{"formula": "YPt₂CuSi₂", "sg": "#164", "xc": "r²SCAN", "electrons per atom (filled shells, Si 3p)": 3.0, "band centre from the Fermi level (filled shells, Si 3p) [eV]": -4.35}
{"formula": "FeCo₅Ga₆", "sg": "#71", "xc": "r²SCAN", "lattice constant a [Å]": 4.021, "lattice constant b [Å]": 5.698, "lattice constant c [Å]": 12.06, "density [g/cm³]": 9.239, "mean distance to the nearest neighbour [Å]": 2.456}